Simulation summary

[PBEsol+DMFT] Cs2NiCl5 (P4/mmm): electronic specific heat coefficient Cel/T = 13.424 mJ/(mol K²)
[PBEsol+DMFT] hexagonal FeB (P-6m2): electronic specific heat coefficient Cel/T = 2.684 mJ/(mol K²); vs measured: FeB (Pnma): Sommerfeld coefficient = 10.33 mJ/(mol K²)
[PBEsol+DMFT] hexagonal Ni6Zn2Ge (10-10) (P-62m), 11.7 Å film: electronic specific heat coefficient Cel/T = 28.620 mJ/(mol K²)
[PBEsol+DMFT] HfCo6Zn5, (010) slab, about 12 Å thick ({110} on the underlying cubic axes), with Hg for the outermost Zn: electronic specific heat coefficient Cel/T = 93.04 mJ/(mol K²)
[PBEsol+DMFT] orthorhombic La5FeAg2 (010) (Pbam), 12.2 Å film: electronic specific heat coefficient Cel/T = 23.792 mJ/(mol K²)
[PBEsol+DMFT] trigonal ZrNbC (P-3m1), 2 + 2 superlattice: electronic specific heat coefficient Cel/T = 4.530 mJ/(mol K²)
[PBEsol+DMFT] ZrRuFeSn (P4/nmm): electronic specific heat coefficient Cel/T = 2.020 mJ/(mol K²)
[PBEsol+DMFT] MgCo3Al2 (P4/mmm): electronic specific heat coefficient Cel/T = 6.744 mJ/(mol K²)
[PBEsol+DMFT] tetragonal Co4Si (I4/m), -1.5% uniaxial strain along [001], other dimensions held: electronic specific heat coefficient Cel/T = 33.090 mJ/(mol K²)
[PBEsol+DMFT] tetragonal ScZrV2Bi2 (I4mm): electronic specific heat coefficient Cel/T = 17.232 mJ/(mol K²)
[PBEsol+DMFT] orthorhombic Ti2TaSn (Cmcm): electronic specific heat coefficient Cel/T = 10.040 mJ/(mol K²)
[PBEsol+DMFT] orthorhombic Sc3Hf2ZrRu6 (Immm): electronic specific heat coefficient Cel/T = 12.54 mJ/(mol K²)
[PBEsol+DMFT] tetragonal YRuPO (P4/nmm), +1% biaxial strain in the (001) plane, other dimensions held: electronic specific heat coefficient Cel/T = 4.028 mJ/(mol K²)
[PBEsol+DMFT] cubic Co2Si (Fm-3m): electronic specific heat coefficient Cel/T = 16.749 mJ/(mol K²)
[PBEsol+DMFT] tetragonal Co2NiCu2 (I4mm): electronic specific heat coefficient Cel/T = 91.05 mJ/(mol K²)
[PBEsol+DMFT] orthorhombic SrCaIr2Fe2Ge4 (C222) (remark: doubtful: the result may owe much to the strain of another method's geometry): electronic specific heat coefficient Cel/T = 48.65 mJ/(mol K²)